Crystal & Space group & Functional & Remark & Result \\
\hline
Nb2VCrAs4 & P2/m & DFT (r2SCAN) & the magnetic order is undecided & net magnetic moment 1.07 μB per formula unit \\
orthorhombic Hf$_3$Co & Cmcm, no. 63 & DFT (r2SCAN) & - & net magnetic moment per formula unit 0.00 μB \\
cubic VCo & Pm$\bar{3}$m, no. 221 & DFT (r2SCAN) & - & net moment 1.97 μB/formula unit \\
SrY2Zr6N9 & R-3m & DFT (r2SCAN) & - & net moment per formula unit 0.00 μB \\